Calculated properties

Task: estimate the r2SCAN+rVV10 result for tetragonal ordered K0.5Na2.5Bi in No. 123.
Answer: volume of the conventional unit cell 227.7 Å³ and number of atoms in the cell 8

Task: estimate the LDA result for monoclinic Lu3YO6 in No. 6.
Answer: unit-cell volume (10 atoms) 120.9 Å³

Q: What does r2SCAN+rVV10 give for orthorhombic La4P3F in No. 65?
A: The unit-cell volume (Z = 2) is 407.8 Å³.

Q: What does Stillinger-Weber (force field) give for rhombohedral CdZnSeTe in No. 160?
A: The cell volume (hexagonal axes, 12 atoms) is 336.9 Å³.

Q: What does r²SCAN give for rhombohedral Ti3Mo3SnGe in No. 146?
A: The volume of the conventional unit cell (hexagonal axes, 24 atoms) is 386.9 Å³.

Q: What does r²SCAN give for CdHg2ZnTe4 in R3m?
A: The volume of the unit cell (hexagonal axes) is 808.0 Å³, the number of formula units Z is 3 and the volume per atom is 33.67 Å³.

Q: What does PBEsol give for orthorhombic GaAlNAs in No. 26?
A: The volume of the conventional unit cell (Z = 2) is 128.1 Å³.

Q: What does PET-OMat-S (machine-learned potential) give for trigonal TaNbCr2C2 in No. 156?
A: The conventional cell volume is 71.96 Å³, the number of formula units Z is 1 and the volume per atom is 11.99 Å³.

Task: estimate the rev-vdW-DF2 result for Sr2SOCl2 in C2.
Answer: volume of the unit cell (Z = 2) 293.6 Å³ and volume per atom 24.46 Å³

Task: estimate the HSE06 result for trigonal Fe3Co3Cu4 in No. 156.
Answer: unit cell volume (Z = 1) 122.7 Å³

Q: What does r2SCAN+U give for trigonal CrRhF6 in No. 149?
A: The unit-cell volume (8 atoms) is 89.36 Å³.

Q: What does HSE06 give for orthorhombic CsZn2GaSe4 in No. 23?
A: The unit cell volume is 515.0 Å³ and the number of formula units Z is 2.

Q: What does r2SCAN+rVV10 give for cubic Eu3CdO in No. 221?
A: The cell volume V is 125.2 Å³ and the number of atoms in the cell is 5.

Task: estimate the rev-vdW-DF2 result for orthorhombic ScBSb2 in No. 51.
Answer: cell volume V (Z = 2) 174.4 Å³

Task: estimate the SevenNet-0 (machine-learned potential) result for TaSbS5 in Amm2 (remark: doubtful: it relaxed to a cell whose proportions differ from the given one's by over 8%).
Answer: unit cell volume (14 atoms) 367.3 Å³ and volume per atom 26.24 Å³

Task: estimate the r²SCAN result for monoclinic SrB2O3F2 in No. 4.
Answer: unit cell volume (16 atoms) 158.4 Å³